orthorhombic Pt$_6$Ni$_5$Ge in Immm by r2SCAN => V$_{zz}$(Ge) -2.52 ×10²¹ V/m², (V$_{xx}$ − V$_{yy}$)/V$_{zz}$ at the Ge site 0.39, modulus of the germanium nuclear quadrupole coupling e²Qq/h 11.9 MHz, maximum germanium nuclear quadrupole resonance (NQR) frequency 1.96 MHz
MnFeGa in Pnma by r2SCAN => V$_{zz}$(Mn) -2.06 ×10²¹ V/m², (V$_{xx}$ − V$_{yy}$)/V$_{zz}$ at the Mn site 0.92, modulus of the manganese nuclear quadrupole coupling e²Qq/h 16.4 MHz, maximum manganese nuclear quadrupole resonance (NQR) frequency 4.40 MHz, V$_{zz}$(Fe) 2.96 ×10²¹ V/m², (V$_{xx}$ − V$_{yy}$)/V$_{zz}$ at the Fe site 0.76